1. rock salt HfN, +1.8% shear strain between [110] and [001]: LAK electronic density of states near the Fermi level (within about 0.2 eV) 0.298 states/eV per atom, mean Fermi velocity ⟨v_F⟩ 10.95 10⁵ m/s, ΔE vs. the undeformed cell 1.440 meV atom⁻¹, stress in shear 2.044 GPa
2. Fe5Pb (space group P-3m1): PBEsol electronic density of states near the Fermi level (within about 0.2 eV) 0.678 states/eV per atom, spin polarisation of the electronic states near the Fermi level -21.74 %, maximum atom-resolved spin moment 2.456 μB
3. FeCu2Pt2Pd4 (space group Imm2): mBEEF electronic density of states near the Fermi level (within about 0.2 eV) 0.579 states/eV per atom, spin polarisation of the electronic states near the Fermi level -15.49 %, maximum atom-resolved spin moment 3.479 μB
4. Sc5RuAl4 (space group P4/mmm): rev-vdW-DF2 electronic density of states near the Fermi level (within about 0.2 eV) 0.391 states/eV per atom
5. RuZnGaAl (space group F-43m): HSE06 electronic density of states near the Fermi level (within about 0.2 eV) 0.395 states/eV per atom, mean Fermi velocity ⟨v_F⟩ 7.417 10⁵ m/s
6. MgRuRhSi (space group F-43m): LDA electronic density of states near the Fermi level (within about 0.2 eV) 0.309 states/eV per atom, mean Fermi velocity ⟨v_F⟩ 7.443 10⁵ m/s
7. Rh2Al3 (space group Fddd): PBEsol electronic density of states near the Fermi level (within about 0.2 eV) 0.264 states/eV per atom, structural energy difference relative to the I4/mmm form 27.62 meV atom⁻¹
8. Ti5WRu4 (space group P4/mmm), (110) surface, 8.6 Å film: optB88-vdW electronic density of states near the Fermi level (within about 0.2 eV) 0.945 states/eV per atom
9. Cr3Si-type Ti3Pt: LDA electronic density of states near the Fermi level (within about 0.2 eV) 1.188 states/eV per atom
10. CaRu2P2 (space group I4/mmm): LDA electronic density of states near the Fermi level (within about 0.2 eV) 0.280 states/eV per atom
11. TiTaW (space group P3m1), (11-20) surface, 11.3 Å film: vdW-DF electronic density of states near the Fermi level (within about 0.2 eV) 1.179 states/eV per atom
12. NiAsS4 (space group C2/m): LDA electronic density of states near the Fermi level (within about 0.2 eV) 0.562 states/eV per atom, isotropic shear modulus μ (Hill approximation) 21.72 GPa, VRH Young's modulus 57.08 GPa, isotropic Poisson ratio (VRH) 0.314
13. VTa2Nb2 (space group C2/m): PBEsol electronic density of states near the Fermi level (within about 0.2 eV) 1.506 states/eV per atom, isotropic shear modulus μ (Hill approximation) 48.31 GPa, VRH Young's modulus 133.8 GPa, isotropic Poisson ratio (VRH) 0.384, v_L (polycrystal) 4.651 km s⁻¹, isotropic aggregate V_S 2.017 km s⁻¹
14. La3Pd2Sn4 (space group C2/m), (010) surface, 7.0 Å film: PBEsol electronic density of states near the Fermi level (within about 0.2 eV) 0.964 states/eV per atom
15. Ni3In (space group Pm-3m), +2.4% uniaxial strain along [001]: LDA electronic density of states near the Fermi level (within about 0.2 eV) 1.177 states/eV per atom, mean Fermi velocity ⟨v_F⟩ 2.113 10⁵ m/s, spin polarisation of the electronic states near the Fermi level -39.62 %, maximum atom-resolved spin moment 0.223 μB
16. HfTaRh6 (space group P4/mmm): HSE06 electronic density of states near the Fermi level (within about 0.2 eV) 0.408 states/eV per atom
17. Zn2NiCu (space group P4/mmm): HSEsol electronic density of states near the Fermi level (within about 0.2 eV) 0.295 states/eV per atom, mean Fermi velocity ⟨v_F⟩ 8.055 10⁵ m/s
18. SrIrRhO6 (space group P312): MVS electronic density of states near the Fermi level (within about 0.2 eV) 0.512 states/eV per atom, spin polarisation of the electronic states near the Fermi level 59.45 %, maximum atom-resolved spin moment 1.030 μB
19. LaFe2SbAs (space group Cmcm): PBEsol+SOC electronic density of states near the Fermi level (within about 0.2 eV) 0.945 states/eV per atom, maximum atom-resolved spin moment 1.817 μB, magnitude of the largest atomic orbital magnetic moment 0.071 μB
20. TiTaNb (space group I4mm), (100) surface, 8.2 Å film: PBEsol electronic density of states near the Fermi level (within about 0.2 eV) 1.280 states/eV per atom
21. UZnGa (space group P6_3/mmc): PBEsol+D3(BJ)-ATM electronic density of states near the Fermi level (within about 0.2 eV) 1.288 states/eV per atom, spin polarisation of the electronic states near the Fermi level 28.99 %, maximum atom-resolved spin moment 1.791 μB
22. Pt4CuAl3 (space group P2/m): PBEsol electronic density of states near the Fermi level (within about 0.2 eV) 0.314 states/eV per atom, isotropic shear modulus μ (Hill approximation) 70.59 GPa, VRH Young's modulus 190.2 GPa, isotropic Poisson ratio (VRH) 0.348, v_L (polycrystal) 4.693 km s⁻¹, isotropic aggregate V_S 2.268 km s⁻¹
23. LaCu (space group Cmcm): WC electronic density of states near the Fermi level (within about 0.2 eV) 0.925 states/eV per atom, mean Fermi velocity ⟨v_F⟩ 2.845 10⁵ m/s
24. PdAu5 (space group Cmmm): HISS electronic density of states near the Fermi level (within about 0.2 eV) 0.215 states/eV per atom
25. PbMoSe3Te (space group Pm): M06-SX electronic density of states near the Fermi level (within about 0.2 eV) 0.276 states/eV per atom
26. TaGe2 (space group P6222), at 10 GPa: HSE06 electronic density of states near the Fermi level (within about 0.2 eV) 0.295 states/eV per atom
27. WPd3 (space group I4/mmm): TM electronic density of states near the Fermi level (within about 0.2 eV) 0.656 states/eV per atom, mean Fermi velocity ⟨v_F⟩ 3.866 10⁵ m/s
28. Ti2VNi (space group P4/mmm): mBEEF electronic density of states near the Fermi level (within about 0.2 eV) 1.096 states/eV per atom, mean Fermi velocity ⟨v_F⟩ 3.136 10⁵ m/s
29. TiSe2 (space group P63/mmc): GFN1-xTB (tight binding) (remark: doubtful: it relaxed to a cell whose proportions differ from the given one's by over 8%) electronic density of states near the Fermi level (within about 0.2 eV) 1.672 states/eV per atom
30. Cu2VTeS3 (space group Cm): LDA electronic density of states near the Fermi level (within about 0.2 eV) 0.554 states/eV per atom
31. Sc3WRu4 (space group P4/mmm): SOGGA electronic density of states near the Fermi level (within about 0.2 eV) 0.452 states/eV per atom
32. Hf2CSe MAX phase: PBEsol electronic density of states near the Fermi level (within about 0.2 eV) 0.165 states/eV per atom, isotropic shear modulus μ (Hill approximation) 125.4 GPa, VRH Young's modulus 304.5 GPa, elastic stiffness c11 318.9 GPa, elastic stiffness c12 88.18 GPa, elastic stiffness c13 112.8 GPa